Within PBEsol+DMFT, Rh₅Co (P4/mmm, No. 123) is found to have a γ_el of 36.654 mJ/(mol K²).

Within PBEsol+DMFT, ScHfV₂P₂ (I4mm, No. 107) is found to have a γ_el of 6.624 mJ/(mol K²).

Within PBEsol+DMFT, Nb₂VRh (P4/mmm, No. 123) (biaxially strained by +1.5% in the (001) plane) is found to have a γ_el of 10.220 mJ/(mol K²).

Within PBEsol+DMFT, WVRu₆ (P6̄m2, No. 187) is found to have a γ_el of 32.504 mJ/(mol K²).

Within PBEsol+DMFT, VW3CN3 (P3m1) is found to have a γ_el of 8.352 mJ/(mol K²).

Within PBEsol+DMFT, Sc₄Pt₂PdCu (R3̄m, No. 166) is found to have a γ_el of 9.904 mJ/(mol K²).

Ti₄FeAu₃ (P4/mmm, No. 123) was studied in PBEsol+DMFT, where its γ_el equals 30.440 mJ/(mol K²).

Within PBEsol+DMFT, TaNbSi₂C₄ (P3m1, No. 156) is found to have a γ_el of 7.320 mJ/(mol K²).

FeGa₂Si (P6₃/mmc, No. 194) (biaxially strained by -3.6% in the (0001) plane) was studied in PBEsol+DMFT, where its γ_el equals 4.584 mJ/(mol K²).

Within PBEsol+DMFT, HfTi₃C₃Si (R3m, No. 160) is found to have a γ_el of 6.168 mJ/(mol K²).

Within PBEsol+DMFT, VSeS (R-3m) is found to have a γ_el of 9.183 mJ/(mol K²).

La₂Ni₂GeAs (P6̄m2, No. 187) was studied in PBEsol+DMFT, where its γ_el equals 8.778 mJ/(mol K²).